crystal  space group  theory  result
Na4Si2As2O3  P321  r2SCAN  volume of the conventional unit cell 202.2 Å³; number of formula units Z 1
orthorhombic Pb3TiO5  Pmmn, orthorhombic  r2SCAN+rVV10  conventional cell volume 288.7 Å³; number of formula units Z 2
cubic Cu7Si  Fm-3m, cubic  HSE12s  unit-cell volume 385.4 Å³; number of atoms in the cell 32; volume per atom 12.04 Å³
tetragonal LaLiTi2O6  P4/mmm, tetragonal  r2SCAN+D3(BJ)  unit cell volume 114.9 Å³; number of formula units Z 1; volume per atom 11.49 Å³